WC gives a sheet of Ge3H (with Br for the outermost H) a computed energy gap of 0.2 eV.
DFT-PBE predicts that L12 LuPd3 has an average band velocity magnitude at E_F of 4.078 10⁵ m/s.
DFT-r2SCAN gives AgCuTi2 [P3m1] (using the AgCuAl2 cell parameters) a bulk resistivity × MFP, basal plane of 25.88 10⁻¹⁶ Ω m² and a ρ_0 × λ (∥ c) of 31.33 10⁻¹⁶ Ω m².
DFT-r2SCAN gives ZrIn3 [Pm-3m] an E_f of -0.3 eV/atom.
DFT-HSE06 predicts that ThCl4 [I4_1/a] has a computed E_g^dir of 5.39 eV.
r2SCAN+rVV10 gives Zr2I3Br [P2_1/m] a theoretical density of 5.81 g/cm³.
DFT-r2SCAN predicts that HfNbB4 [Immm] has a theoretical density of 9.13 g/cm³, an E_hull (compound itself excluded from the hull) of -4 meV per atom, a crystal binding energy relative to isolated atoms of 7.18 eV/atom and a DOS(E_F) of 0.23 per eV per atom.
DFT-r2SCAN gives orthorhombic KNbO3 a theoretical density of 4.59 g/cm³ and a crystal binding energy relative to isolated atoms of 5.94 eV/atom. When it is measured, the density is 4.62 g/cm³ (distorted perovskite).